HSE06 run on HfO2 (hafnium oxide) [Pca2_1], complex formed by a H interstitial and a Hf vacancy (H_i–V_Hf) (remark: the host may rearrange around v_Hf–H_i(+2); a lower state of v_Hf–H_i(+2) may be missing; v_Hf(0) can rearrange into a lower defect; the host may rearrange around v_Hf(0); v_Hf can rearrange into a lower defect) finished: binding energy (positive if they attract) (Fermi level at the host's own trapped hole's level) = 1.64 eV
HSE06 run on zinc-blende SiGe, complex formed by an O interstitial and a Si vacancy (O_i–V_Si), ordered arrangement of the alloy atoms (remark: v_Si–O_i(-1) can rearrange into a lower defect) finished: binding energy (positive if they attract) (Fermi level at mid-gap) = 1.06 eV